{"formula": "CrP2", "sg": "No. 36", "xc": "r²SCAN", "theoretical density [g cm⁻³]": 4.93, "energy above the lowest-energy combination of other phases [meV/atom]": 98, "atomization energy per atom [eV atom⁻¹]": 3.75, "density of states at the Fermi level [per eV per atom]": 0.08}
{"formula": "Pm-3m VTc(110) on P42/nmc HfO2(100)", "xc": "r2SCAN+rVV10", "shortest interatomic distance across the interface [Å]": 2.02, "interface dipole potential [eV]": 2.54}
{"formula": "MgPd2Al", "sg": "No. 123", "xc": "r²SCAN", "calculated band gap [eV]": 0.00}
{"formula": "PdAu2Bi2Sb2", "sg": "No. 12", "xc": "r2SCAN+rVV10", "resistivity–mean free path product along the worst axis [×10⁻¹⁶ Ω m²]": 17.6}
{"formula": "LaHf2Sn", "sg": "No. 63", "xc": "r²SCAN", "smallest hafnium–hafnium separation d_min [Å]": 3.05, "distance between the nearest hafnium and tin atoms [Å]": 3.13, "distance between the nearest lanthanum and tin atoms [Å]": 3.31}
{"formula": "tetragonal BaCu2O2 (001)/cubic CaS (100) junction", "xc": "r2SCAN+rVV10", "work of separation W_sep [J m⁻²]": 1.45, "shortest interatomic distance across the interface [Å]": 2.18, "interface dipole potential [eV]": -1.22}
{"formula": "Cs2NaYSb2", "sg": "No. 72", "xc": "r2SCAN+rVV10", "energy above hull (E_hull) [meV/atom]": 0.0, "atomization energy per atom [eV atom⁻¹]": 2.99, "theoretical density [g cm⁻³]": 4.17, "formation enthalpy with spin-orbit coupling [eV atom⁻¹]": -0.890}
{"formula": "YAgSi", "sg": "No. 189", "xc": "r²SCAN", "DOS at the Fermi level [per eV per atom]": 0.13}